Calculated properties

compound & space group & functional & refractive index extrapolated to infinite wavelength & ε$_{inf}$ & RI at 589 nm & Δn (long-wavelength limit) & refractive-index anisotropy at 589 nm & Abbe no. \\
\hline
C$_{15}$H$_{23}$AlSi & P$\bar{1}$, no. 2 & r2SCAN+rVV10 shifted to the HSE06 gap & 1.74 & 3.04 & 1.80 & 0.229 & 0.277 & 17 \\